DFT results

Within r2SCAN with HSE06 band edges, Li substituting for Mg in Mg₆Se₅S (C2/m) (8j site at (0.24, 0.34, 0.75), most favorable growth conditions for the defect) (remark: further charges may be stable) is found to have a formation energy in the 0 charge state with the Fermi level at the valence band maximum of 0.97 eV and a formation energy in the -1 charge state with the Fermi level at the valence band maximum of 1.09 eV. F substituting for S in stannite SnCdCu₂S₄ (under the most favorable growth conditions for the defect) was studied in r2SCAN with HSE06 band edges, where its formation energy in the +1 charge state with the Fermi level at the valence band maximum equals 0.49 eV, its formation energy in the 0 charge state with the Fermi level at the valence band maximum equals 1.49 eV and its formation energy in the -1 charge state with the Fermi level at the valence band maximum equals 2.17 eV. Within r2SCAN with HSE06 band edges, In vacancy in CuZn2InSe4 (I-42m) (in the growth that favours it most) is found to have a formation energy in the +3 charge state with the Fermi level at the valence band maximum of 2.46 eV, a formation energy in the +2 charge state with the Fermi level at the valence band maximum of 2.15 eV, a formation energy in the -2 charge state with the Fermi level at the valence band maximum of 3.29 eV and a formation energy in the -3 charge state with the Fermi level at the valence band maximum of 4.66 eV. Within r2SCAN with HSE06 band edges, Sb substituting for Sn in SnZn₂SiAs₄ (I4̄) (under the most favorable growth conditions for the defect) is found to have a formation energy in the +1 charge state with the Fermi level at the valence band maximum of -0.02 eV, a formation energy in the 0 charge state with the Fermi level at the valence band maximum of 1.03 eV and a formation energy in the -1 charge state with the Fermi level at the valence band maximum of 2.43 eV. Within r2SCAN with HSE06 band edges, a Mg vacancy in MgSeO₄ (Pnma) (host decomposition products as atomic reservoirs) is found to have a formation energy in the +4 charge state with the Fermi level at the valence band maximum of 1.56 eV, a formation energy in the +2 charge state with the Fermi level at the valence band maximum of 2.07 eV, a formation energy in the +1 charge state with the Fermi level at the valence band maximum of 2.66 eV, a formation energy in the -1 charge state with the Fermi level at the valence band maximum of 5.42 eV and a formation energy in the -2 charge state with the Fermi level at the valence band maximum of 8.02 eV. Sn substituting for In in CrVO4-type InPO₄ (under the most favorable growth conditions for the defect) was studied in r2SCAN with HSE06 band edges, where its formation energy in the +1 charge state with the Fermi level at the valence band maximum equals -2.46 eV and its formation energy in the -1 charge state with the Fermi level at the valence band maximum equals 4.86 eV. Within r2SCAN+rVV10 with HSE06 band edges, Cl substituting for S in Tb₂BaS₄ (Pnma) (4c site (0.48, 0.25, 0.28), most favorable growth conditions for this defect) is found to have a formation energy in the +1 charge state with the Fermi level at the valence band maximum of -1.99 eV and a formation energy in the 0 charge state with the Fermi level at the valence band maximum of 0.56 eV. Within r2SCAN with HSE06 band edges, an O vacancy in BaGeTeO₆ (P312) (under the most favorable growth conditions for the defect) (remark: further charges may be stable) is found to have a formation energy in the +2 charge state with the Fermi level at the valence band maximum of -3.19 eV, a formation energy in the +1 charge state with the Fermi level at the valence band maximum of -0.89 eV and a formation energy in the 0 charge state with the Fermi level at the valence band maximum of 1.51 eV.